With r2SCAN, we obtain for Pb3TeZr5 in P63/mcm, #193 a phonon-limited resistivity at 300 K along the best direction in r2SCAN of 42.35 μΩ cm, a ratio of the highest to the lowest resistivity by direction in r2SCAN of 2.01, a phonon-limited resistivity at 77 K by Ziman's formula in r2SCAN of 12.57 μΩ cm, a rise of the phonon-limited resistivity with temperature at 300 K in r2SCAN of 0.348 % per K, a Drude lifetime of the electrons at 300 K in r2SCAN of 17.5 fs and a plasma energy in r2SCAN of 2.10 eV.
With r2SCAN, we obtain for PtTh in Pm-3m, #221 a calculated band gap of 0.00 eV. In the lab, PtTh (B_f, Cmcm) shows a band gap of 0 eV (a metal, no gap).